{"compound": "orthorhombic yttrium trifluoride", "system": "hydrogen diffusing interstitially, q=-1", "method": "RPA+ on r²SCAN's orbitals", "remark": "this method missed its lab check", "Em (3D) [eV]": 0.43}
{"compound": "θ-aluminium oxide", "system": "helium diffusing interstitially, q=0", "method": "RPA+ on HSE06's orbitals", "remark": "this method missed its lab check", "barrier height for migration in the [0 1 0] direction [eV]": 0.86}
{"compound": "wurtzite zinc(II) oxide", "system": "phosphorus diffusing interstitially, q=+5", "method": "r2SCAN", "remark": "r2SCAN's barrier changed by +0.45 eV from the smaller supercell to the larger, so it may not be converged in the cell's size; In r2SCAN another form that isn't compact lies up to 0.2 eV below the one that the barrier counts from", "Em (3D) [eV]": 2.78}
{"compound": "zincblende boron arsenide", "system": "titanium diffusing interstitially, q=0, unpaired electrons: 2", "method": "HSE06", "remark": "this method missed its lab check", "Em (3D) [eV]": 2.97}